Within DFT (r2SCAN), Al₉Pd₃Sc₂ (C2/c) is found to have a μ_0M_s of 0.048 T and a spin polarization at the Fermi level of 52 %.
AlGaNP (P3m1) was studied in HISS (remark: without LO-TO splitting), where its ω_max(Γ) equals 775 cm-1.
Hf₂N₃Na (P3̄m1) (-0.5% (0001) biaxial strain) was studied in hybrid DFT (HSE06) (remark: without LO-TO splitting), where its ω_max(Γ) equals 664 cm-1.
Within DFT (r2SCAN), As₂Cs₃F₉ (P3̄m1) is found to have an avg. Bader vol. (Cs) of 36.8 Å^3, an avg. Bader vol. (As) of 11.3 Å^3 and an avg. Bader vol. (F) of 16.5 Å^3.
Within hybrid DFT (HSE06), the (010) face of δ-gadolinium pyrosilicate (Pnma) (terminated by Gd over 2 O, from the bulk band edges) is found to have a CBM depth below vacuum of -1.78 eV.
Within DFT (r2SCAN), CuNi₂Pt₃ (P4/mmm) is found to have a magnitude of the Ni spin magnetic moment with spin-orbit coupling of 0.99 μ_B and a net spin moment with SOC of 2.80 μB per formula unit.
Within hybrid DFT (HSE06), a Va_{F}[0] center (1-fold site) in Ag₂BaF₈Ti (P2/m) (simulation box of 36 atoms) is found to have a mean radial displacement of the defect's first coordination shell (positive outward) of 0.477 Å and a maximum host-atom displacement Δr_max of 0.977 Å.
ordered Ge₁.₅Si₁.₅C (Pmm2) (under 3 GPa) was studied in DFT (PBEsol), where its average DOS within approximately ±0.2 eV of the Fermi level equals 0.079 states/eV per atom.
Within DFT (PBEsol), the (0001) surface of TiNb2C2 (R-3m) is found to have a specific surface energy of 2.67 J m-2.
Nb₃B₂(100) (P4/mbm) on YSi₂(103) (I4₁/amd), fit 2 was studied in r2SCAN+rVV10, where its separation work equals 3.34 J m-2, its shortest nearest-neighbour distance across the interface equals 2.01 Å and its contact potential V_c equals -0.868 eV.
Within DFT (PBEsol), alpha-triphosphorus pentanitride (C2/c) is found to have a calculated electronic band gap of 3.51 eV. Measurements on P3N5 (amorphous) find an optical gap of 5.1 eV (film, approximate value).
BaLiSeF (P4/nmm) was studied in DFT (PBEsol), where its calculated E_g^dir equals 3.133 eV.
Al₂MnPb (I4/mmm) was studied in PET-OMat-S (machine-learned potential), where its lowest zone-center optical phonon frequency (negative if imaginary) equals -39.38 cm-1.
BO₄Sb (I4₁/amd) was studied in DFT (r2SCAN), where its density ρ equals 6.06 g/cc, its decomposition energy ΔE_d (compound minus competing phases) equals 91 meV atom⁻¹ and its cohesive energy (E_coh) equals 5.14 eV atom⁻¹.
Within r2SCAN+rVV10, PdSb₃Sr (Pbcm) is found to have an unsigned quadrupole coupling constant (QCC) of Pd of 48.5 MHz and a highest-frequency Pd NQR line of 13.5 MHz.
Within DFT (r2SCAN), CoIn₃Sr₂ (P6₃/mmc) is found to have a maximum sphere-projected spin moment of 1.97 μ_B and an energy of the lowest competing magnetic order relative to the lowest altermagnetic order of -9.0 meV per magnetic atom.